crystal  space group  theory  result
K2NpHfO6  Fm-3m  r2SCAN+U  K 3p orbital occupancy per atom 6.0; K 3p-band center vs. VBM (occupied states) -11.32 eV; Np 6d orbital occupancy per atom 1.7; Np 6d-band center vs. VBM (occupied states) -2.89 eV; Np 5f orbital occupancy per atom 3.5; Np 5f-band center vs. VBM (occupied states) -1.35 eV
Sc3Co2IrSn3  P-62m  r2SCAN  Sn 5s orbital occupancy per atom 1.4; occupied Sn 5s band centre relative to EF -8.03 eV; Sn 5p orbital occupancy per atom 3.1; occupied Sn 5p band centre relative to EF -3.15 eV
Cs3K2ScF9  P-3m1  r2SCAN  F 2p orbital occupancy per atom 5.7; occupied F 2p band centre relative to EF -0.97 eV
CuZn2(AsO4)2  P-1  r2SCAN  Cu 3d orbital occupancy per atom 9.2; Cu 3d-band center vs. VBM (occupied states) -1.87 eV; Zn 3d orbital occupancy per atom 9.9; Zn 3d-band center vs. VBM (occupied states) -4.24 eV; As 4s orbital occupancy per atom 0.5; As 4s-band center vs. VBM (occupied states) -9.14 eV
LaCoGe3  I4mm  r2SCAN  Ge 4s orbital occupancy per atom 1.4; occupied Ge 4s band centre relative to EF -8.56 eV; Ge 4p orbital occupancy per atom 2.6; occupied Ge 4p band centre relative to EF -3.33 eV
K3ScCr2Se6  C2/m  r2SCAN  K 3p orbital occupancy per atom 6.0; K 3p-band center vs. VBM (occupied states) -14.05 eV; Sc 3d orbital occupancy per atom 1.6; Cr 3d orbital occupancy per atom 4.7; Cr 3d-band center vs. VBM (occupied states) -1.96 eV; Se 4p orbital occupancy per atom 4.9
TmPtSn  P-62m  r2SCAN  Tm 5d orbital occupancy per atom 2.1; occupied Tm 5d band centre relative to EF -2.97 eV; Pt 5d orbital occupancy per atom 9.0; occupied Pt 5d band centre relative to EF -3.84 eV; Sn 5s orbital occupancy per atom 1.3; occupied Sn 5s band centre relative to EF -8.16 eV
BiIrO4  C2/c  r2SCAN  Bi 6s orbital occupancy per atom 1.7; occupied Bi 6s band centre relative to EF -9.23 eV; Bi 6p orbital occupancy per atom 1.3; occupied Bi 6p band centre relative to EF -4.67 eV; Ir 5d orbital occupancy per atom 6.4; occupied Ir 5d band centre relative to EF -4.32 eV
BaVO2(AsO4)  P21/c  r2SCAN  As 4p orbital occupancy per atom 1.2; As 4p-band center vs. VBM (occupied states) -4.39 eV; O 2p orbital occupancy per atom 4.9; O 2p-band center vs. VBM (occupied states) -2.07 eV
Ca2YRuO6  P21/c  r2SCAN  Y 4d orbital occupancy per atom 1.3; Y 4d-band center vs. VBM (occupied states) -3.10 eV; Ru 4d orbital occupancy per atom 5.5; Ru 4d-band center vs. VBM (occupied states) -4.18 eV; O 2p orbital occupancy per atom 5.0; O 2p-band center vs. VBM (occupied states) -2.55 eV
Ca2Pt4Ge3Si  P-4m2  r2SCAN  Pt 5d orbital occupancy per atom 9.0; occupied Pt 5d band centre relative to EF -4.08 eV; Ge 4s orbital occupancy per atom 1.5; occupied Ge 4s band centre relative to EF -9.33 eV; Ge 4p orbital occupancy per atom 3.1; occupied Ge 4p band centre relative to EF -3.99 eV
Y2Rh3IrSi4  P-4m2  r2SCAN  Si 3p orbital occupancy per atom 2.8; occupied Si 3p band centre relative to EF -3.95 eV
CsK4CuSb2  R-3m  r2SCAN+rVV10  Cs 5p orbital occupancy per atom 6.0; Cs 5p-band center vs. VBM (occupied states) -10.12 eV; K 3p orbital occupancy per atom 6.0; K 3p-band center vs. VBM (occupied states) -15.08 eV; Cu 3d orbital occupancy per atom 9.8; Cu 3d-band center vs. VBM (occupied states) -1.99 eV
Ir2ZnSi  P4/mmm  r2SCAN  Ir 5d orbital occupancy per atom 8.2; occupied Ir 5d band centre relative to EF -3.62 eV; Zn 3d orbital occupancy per atom 10; occupied Zn 3d band centre relative to EF -7.50 eV; Si 3p orbital occupancy per atom 2.8; occupied Si 3p band centre relative to EF -6.15 eV
KAlMo2O8  P-3m1  r2SCAN  K 3p orbital occupancy per atom 6.0; K 3p-band center vs. VBM (occupied states) -10.86 eV; Al 3p orbital occupancy per atom 0.6; Al 3p-band center vs. VBM (occupied states) -4.42 eV; Mo 4d orbital occupancy per atom 3.4; Mo 4d-band center vs. VBM (occupied states) -3.71 eV
Sr3Ni2Zn4  C2/m  r2SCAN  Ni 3d orbital occupancy per atom 9.2; occupied Ni 3d band centre relative to EF -1.40 eV; Zn 3d orbital occupancy per atom 10; occupied Zn 3d band centre relative to EF -7.33 eV
Au4In2Si  P21/m  r2SCAN  Si 3p orbital occupancy per atom 2.7; occupied Si 3p band centre relative to EF -4.12 eV
Pd6Pt2Au3  P-1  r2SCAN  Pd 4d orbital occupancy per atom 9.3; occupied Pd 4d band centre relative to EF -2.42 eV; Pt 5d orbital occupancy per atom 9.0; occupied Pt 5d band centre relative to EF -2.72 eV; Au 5d orbital occupancy per atom 9.7; occupied Au 5d band centre relative to EF -4.08 eV
ZnGaON  Pmc21  r2SCAN  Zn 3d orbital occupancy per atom 10; Zn 3d-band center vs. VBM (occupied states) -5.55 eV; Ga 4s orbital occupancy per atom 0.7; Ga 4s-band center vs. VBM (occupied states) -7.54 eV; Ga 4p orbital occupancy per atom 0.9; Ga 4p-band center vs. VBM (occupied states) -4.50 eV
BaInTe2  P21/c  r2SCAN+rVV10  Ba 5p orbital occupancy per atom 6.0; occupied Ba 5p band centre relative to EF -14.00 eV; In 5s orbital occupancy per atom 1.5; occupied In 5s band centre relative to EF -4.78 eV; In 5p orbital occupancy per atom 1.6; Te 5s orbital occupancy per atom 1.8
Na2Tl2OsO6  C2/m  r2SCAN  Tl 6s orbital occupancy per atom 1.6; Tl 6s-band center vs. VBM (occupied states) -4.18 eV; Tl 6p orbital occupancy per atom 0.7; Tl 6p-band center vs. VBM (occupied states) -3.98 eV; Os 5d orbital occupancy per atom 4.7; Os 5d-band center vs. VBM (occupied states) -6.40 eV
Zr4GeP2  Cmcm  r2SCAN  Zr 4d orbital occupancy per atom 3.1; occupied Zr 4d band centre relative to EF -2.50 eV; Ge 4s orbital occupancy per atom 1.4; occupied Ge 4s band centre relative to EF -8.87 eV; Ge 4p orbital occupancy per atom 3.1; occupied Ge 4p band centre relative to EF -2.67 eV
La5Ni2Zn  I4/mcm  r2SCAN  La 5d orbital occupancy per atom 2.4; occupied La 5d band centre relative to EF -1.47 eV; La 4f orbital occupancy per atom 0.2; occupied La 4f band centre relative to EF -1.19 eV; Ni 3d orbital occupancy per atom 8.8; occupied Ni 3d band centre relative to EF -1.96 eV
U2FeAl20  I-42m  r2SCAN  Al 3p orbital occupancy per atom 2.0; occupied Al 3p band centre relative to EF -3.88 eV
Tl2Ag2PuSe4  C2/m  r2SCAN+rVV10  Pu 5f orbital occupancy per atom 5.2; Pu 5f-band center vs. VBM (occupied states) -1.27 eV; Se 4p orbital occupancy per atom 4.5; Se 4p-band center vs. VBM (occupied states) -2.23 eV
Tm9Fe10Ge10  Immm  r2SCAN  Ge 4p orbital occupancy per atom 3.2; occupied Ge 4p band centre relative to EF -3.05 eV
Sc2NiAs2  P63mc  r2SCAN  As 4p orbital occupancy per atom 4.1; occupied As 4p band centre relative to EF -3.96 eV
YRuAl4  Pmma  r2SCAN  Y 4d orbital occupancy per atom 2.1; occupied Y 4d band centre relative to EF -2.24 eV; Ru 4d orbital occupancy per atom 7.7; occupied Ru 4d band centre relative to EF -2.56 eV; Al 3p orbital occupancy per atom 2.1; occupied Al 3p band centre relative to EF -3.27 eV
TlH2F3  C2/c  r2SCAN  Tl 6s orbital occupancy per atom 1.9; Tl 6s-band center vs. VBM (occupied states) -1.62 eV; Tl 6p orbital occupancy per atom 0.4; Tl 6p-band center vs. VBM (occupied states) -3.14 eV; H 1s orbital occupancy per atom 0.3; H 1s-band center vs. VBM (occupied states) -6.47 eV
Zr2Pd4GaAl  P-3m1  r2SCAN  Zr 4d orbital occupancy per atom 2.8; occupied Zr 4d band centre relative to EF -2.41 eV; Pd 4d orbital occupancy per atom 9.2; occupied Pd 4d band centre relative to EF -3.78 eV; Ga 4s orbital occupancy per atom 1.2; occupied Ga 4s band centre relative to EF -6.84 eV
CaLaPd2Pt6B2  P6/mmm  r2SCAN  Pt 5d orbital occupancy per atom 8.9; occupied Pt 5d band centre relative to EF -3.72 eV; B 2p orbital occupancy per atom 2.5; occupied B 2p band centre relative to EF -5.43 eV
C10H8CuN2O6PV  P-1  r2SCAN+rVV10  O 2p orbital occupancy per atom 4.9; O 2p-band center vs. VBM (occupied states) -3.30 eV